We ran r²SCAN on Ta5C3N3 in C2/m and found that its net moment is 0.00 μB/formula unit.

We ran r²SCAN on Cs2AgCuO2 in P2_1/c and found that its net moment is 0.00 μB/formula unit.

When Pt7TeO16 in C2/m is calculated with r²SCAN, the net moment is 0.00 μB/formula unit.

When Ba3Bi2V3O14 in P-1 is calculated with r²SCAN, the net moment is 0.00 μB/formula unit.

We ran r²SCAN on La2Au2Al in C2/m and found that its net moment is 0.32 μB/formula unit.

When Ni4IrPd3 in I4/mmm is calculated with r²SCAN, the net moment is 5.67 μB/formula unit.

When C15 TiCo2 in Fd-3m is calculated with GGA-PBE, the net moment is 1.03 μB/formula unit.

We ran OFR2 on TiMnIr6 in P-6m2 (remark: another spin order may be lower) and found that its net moment is 1.53 μB/formula unit.

We ran PBE0 on B2 RuAl and found that its net moment is 0.19 μB/formula unit.

When Cs4CuSb2Br12 in C2/m is calculated with r2SCAN+U+rVV10, the net moment is 0.00 μB/formula unit.

When MnFe2Ni3 in C2/m is calculated with GGA-PBEsol (remark: another spin order may be lower), the net moment is 7.67 μB/formula unit.

We ran r²SCAN on InAlO3 in P6_3/mmc and found that its net moment is 0.00 μB/formula unit.

When GdPd in Cmcm is calculated with RPBE (remark: in its own antiferromagnetic order), the net moment is 0.00 μB/formula unit.

We ran r²SCAN on IrCd5 in P-62m and found that its net moment is 0.00 μB/formula unit.

When Mn2VSi in F-43m is calculated with rMS-RPBEl (remark: another spin order may be lower), the net moment is 4.92 μB/formula unit.

When CaNiAl2 in Cmcm is calculated with r²SCAN, the net moment is 0.00 μB/formula unit.

When As4Se3 in Pnma is calculated with HSE06+D3, the net moment is 0.00 μB/formula unit.

We ran r²SCAN on HgGa4P4Se in R3m and found that its net moment is 0.00 μB/formula unit.

When Zn11Fe4PtI32 in P1 is calculated with r2SCAN+rVV10, the net moment is 0.00 μB/formula unit.

We ran r²SCAN on half-Heusler YPdBi and found that its net moment is 0.00 μB/formula unit.

When SO3 in P2_12_12_1 is calculated with r²SCAN, the net moment is 0.00 μB/formula unit.

We ran r2SCAN+rVV10 on BaSrTe4 in I422 and found that its net moment is 0.00 μB/formula unit.

We ran r²SCAN on PbBi8Ge5O24 in I-4 and found that its net moment is 0.00 μB/formula unit.

When HgP in C2/m is calculated with rev-vdW-DF2, the net moment is 0.00 μB/formula unit.